## RuPtAgGa intermetallic in F4̄3m
DFT-PBEsol results
theoretical density: 13.41 g/cm^3
average nearest-neighbor distance ⟨dNN⟩: 2.671 Å
lattice parameter along the a axis: 6.168 Å
Ga-site bond length averaged over the 8 nearest neighbours: 2.671 Å

## cesium lead oxide (Cs₂Pb₂O₃) in R3m
r2SCAN+rVV10 results
theoretical density: 6.17 g/cm^3
ΔE vs. competing phases: 50 meV atom⁻¹
cohesive energy Ec: 3.71 eV atom⁻¹

## AuCd₂ intermetallic in Fm3̄m
DFT-r2SCAN results
theoretical density: 10.18 g/cm^3
ΔE vs. competing phases: 8 meV atom⁻¹
cohesive energy Ec: 2.04 eV atom⁻¹
density of states at the Fermi energy: 0.38 per eV per atom

## lithium beryllium aluminum carbide (LiBe₂AlC₂) in R3m
DFT-r2SCAN results
theoretical density: 2.54 g/cm^3
ΔE vs. competing phases: 141 meV atom⁻¹
cohesive energy Ec: 4.79 eV atom⁻¹

## hafnium vanadium hydride (HfVH₃) in P4/nmm
DFT-r2SCAN results
theoretical density: 9.30 g/cm^3
ΔE vs. competing phases: 21 meV atom⁻¹
cohesive energy Ec: 4.01 eV atom⁻¹
density of states at the Fermi energy: 0.24 per eV per atom

## SCl₄ in P3m1
rev-vdW-DF2 results
theoretical density: 1.50 g/cm^3
ΔE vs. competing phases: 110 meV atom⁻¹

## BaMgPb intermetallic in P4/nmm
DFT-r2SCAN results
theoretical density: 5.99 g/cm^3
ΔE vs. competing phases: -89 meV atom⁻¹
cohesive energy Ec: 2.83 eV atom⁻¹
density of states at the Fermi energy: 0.08 per eV per atom

## LiSc₂Tc intermetallic in P4/mmm
DFT-PBEsol results
theoretical density: 4.14 g/cm^3
density of states at the Fermi energy: 0.91 per eV per atom

## Mn2SnS4 in Cmmm
r2SCAN+rVV10 results
theoretical density: 4.28 g/cm^3
ΔE vs. competing phases: 2 meV atom⁻¹
cohesive energy Ec: 4.09 eV atom⁻¹
measured: Mn2SnS4 (tetragonal): density 4.15 g/cm³ (calculated from X-ray cell)

## Tl2Bi2SnS6 in P-31m
r2SCAN+rVV10 results
theoretical density: 6.26 g/cm^3
ΔE vs. competing phases: 54 meV atom⁻¹
cohesive energy Ec: 3.34 eV atom⁻¹

## rock-salt ZrN in Fm-3m, -2.25% biaxial strain in the (001) plane
DFT-PBEsol results
theoretical density: 7.687 g/cm^3
average nearest-neighbor distance ⟨dNN⟩: 2.225 Å
min. Zr–1NN distance: 2.225 Å
distance from Zr to its farthest first-shell neighbor: 2.296 Å
perpendicular strain ε⊥ along the (001) normal: 0.888 %
measured: unstrained ZrN (fcc, Fm-3m): density 7.09 g/cm³

## 4H-CdBr₂
r2SCAN+D4 results
theoretical density: 5.14 g/cm^3
ΔE vs. competing phases: -110 meV atom⁻¹
measured: CdBr2 (C19, R-3m): density 5.192 g/cm³

## K2BaFe6O11 in P4bm
DFT-r2SCAN results
theoretical density: 3.88 g/cm^3
ΔE vs. competing phases: 17 meV atom⁻¹
cohesive energy Ec: 5.04 eV atom⁻¹

## yttrium iron boride (YFe₂B₂) in Fddd
DFT-PBE results
theoretical density: 6.03 g/cm^3
ΔE vs. competing phases: 45 meV atom⁻¹
cohesive energy Ec: 5.71 eV atom⁻¹
density of states at the Fermi energy: 0.74 per eV per atom

## Nb₂CSe₂ in R3̄m
r2SCAN+rVV10 results
theoretical density: 6.86 g/cm^3
cohesive energy Ec: 6.22 eV atom⁻¹
density of states at the Fermi energy: 0.149 per eV per atom

## lithium aluminum rhenium oxide (Li₂AlReO₆) in R3
DFT-r2SCAN results
theoretical density: 5.81 g/cm^3
ΔE vs. competing phases: 83 meV atom⁻¹
cohesive energy Ec: 5.44 eV atom⁻¹